Compound & Symmetry & System & Theory & net magnetic moment μ [μB per atom] & observed \\
\hline
Ca2ZrNi9 & R-3m & - & DFT (r2SCAN) & 0.19 & - \\
Ti3BeC3 & P63/mmc & - & DFT-PBEsol & 0.00 & - \\
Fe4Ni & I4/m & - & OFR2 & 2.23 & Fe0.8Ni0.2 (alloy): saturation moment per atom 2.22 μB \\
Fe2Ni & P-3m1 & -2% biaxial strain in the (11-20) plane & DFT (LDA) & 1.52 & - \\
Ni6PtSb & Fm-3m & - & DFT (r2SCAN) & 0.45 & - \\
RbTlMnCl4 & P21/m & - & r2SCAN+U+rVV10 & 0.00 & - \\
Pd2SnF12 & R-3 & - & DFT (r2SCAN) & 0.00 & - \\
La3Ni7Rh2 & R-3m & - & DFT (r2SCAN) & 0.19 & - \\
TiMoReS6 & P3m1 & at 1 GPa & HISS & 0.08 & - \\
MgNiSi2O6 & Pbca & - & r2SCAN+U & 0.00 & - \\
ScZn2Ga & P3 & - & DFT (r2SCAN) & 0.00 & - \\
NiSnPoO & P4/nmm & - & r2SCAN+rVV10 & 0.00 & - \\